formula	symmetry	system	theory	remark	result
SmNi2P2	Fmmm	+3% biaxial strain in the (001) plane	HSE03	-	near-Fermi-level density of states (DOS, window half-width ≈ 0.4 eV) 0.448 states/eV per atom; maximum atom-resolved spin moment 5.237 μ_B
P3Sr	C2/m	O replacing P (O_P), Wyckoff position 8j (0.15, 0.25, 0.99), chemical potential limit giving the lowest defect formation energy	r2SCAN with HSE06 band edges	further charges may be stable	defect formation energy E^f for a mid-gap Fermi level 2.31 eV
CoNb2Se6	C2/m	-	r2SCAN+rVV10	-	vertical distance between the top and bottom atoms of a layer 3.77 angstrom; bulk interlayer spacing 6.25 angstrom; minimum interatomic separation between neighbouring layers 3.52 angstrom
KIn2PuI6	R3	-	r2SCAN+U	-	Pu magnetic moment 4.93 μ_B
Pd7Au2	P-31m	-	r2SCAN	-	avg. Bader charge (Pd) 0.03 e; avg. Bader charge (Au) -0.10 e
AuMg4PdRh2	R-3m	-	r2SCAN	-	C11 207 GPa; C12 76.8 GPa; C13 65.8 GPa; C33 218 GPa; C44 54.0 GPa; C14 -15.0 GPa
Na2DyMoO4(PO4)	Ibca	-	r2SCAN	-	avg. Bader charge (Na) 0.91 e; avg. Bader charge (Dy) 2.29 e; avg. Bader charge (Mo) 2.71 e; avg. Bader charge (P) 3.88 e; avg. Bader charge (O) -1.34 e
AgAuHf4	P4/mmm	-	r2SCAN	-	density of states at the Fermi level 0.32 per eV per atom
Ni2CoO2(BO3)	Pbam	-	r2SCAN+U	-	net spin moment 0.22 μ_B/atom
zircon-type AsLuO4	-	at a temperature of 600 K	r2SCAN	-	frequency below which phonons contribute 50% of κ_L 65 1/cm; frequency below which phonons contribute 90% of κ_L 171 1/cm
Ba3Cr2S6	R-3c	-	r2SCAN	-	hydrostatic pressure coefficient of the energy gap 9.3 meV/GPa; calculated band-gap deformation potential dE_g/d ln V -0.55 eV; calculated logarithmic volume derivative of the minimum direct bandgap -0.13 eV; d ln M/d ln V 0.34; inverse volume compressibility 58.4 GPa
MnO9P3	P-1	-	HSE06	-	size of the largest magnetic moment inside any manganese atomic sphere 3.29 μ_B
neodymium scandate (100) (Pnma) with an iridium oxide (100) (P4_2/mnm) overlayer	-	-	r2SCAN+rVV10	this method failed a lab check: work of separation	work of separation 2.91 J/m2
4H-SiC(0001) with an YGe overlayer	-	-	r2SCAN	-	γ_int 1.68 J/m2
RhTa8	I4/mmm	-	r2SCAN	-	Re(ε) at 633 nm -8.4; imaginary relative permittivity (2nk) at 633 nm 23
double perovskite Ba2MnMoO6 (100)	Fm-3m	-	r2SCAN+U	-	γ_surf 1.09 J/m2
Ag3InSc	Cmcm	-	r2SCAN	-	abs(C_Q) for In 19.7 MHz; highest In NQR frequency 3.21 MHz
Ag2S3Si	P2_1/c	Pt replacing Ag (Pt_Ag) (4-fold site), Pt doping level: 12.5%	AM05	-	net μ_spin per cell 1.001 μ_B; maximum atom-resolved spin moment 0.393 μ_B
FeO6SbSr2	I4/m	-	r2SCAN	-	Curie–Weiss temperature -299 K
CaMn2O6	C2/m	-	r2SCAN+U	-	m_h at 15° to the (001) plane normal 6.1 mₑ; hole mass 15° off the a-axis 13 mₑ; hole effective mass along [010] 18 mₑ
Be2F7LiNa2	P-42_1m	-	r2SCAN	-	Fröhlich polaron constant α of conduction electrons 5.99; hole Fröhlich coupling constant 20.4; mean longitudinal optical phonon energy 46 meV
B4Tb	P4/mbm	-	BLYP	-	G_iso 135 GPa; polycrystalline Young's modulus E 320 GPa; isotropic Poisson's ratio 0.187; c11 419 GPa; c12 73.3 GPa; c13 35.4 GPa
Ge2P2S6	Pc	-	G0W0@r2SCAN	-	calculated E_g (G0W0) 3.28 eV
Ca4SnTe5	I4/mmm	-	r2SCAN	-	calculated energy band gap 0.89 eV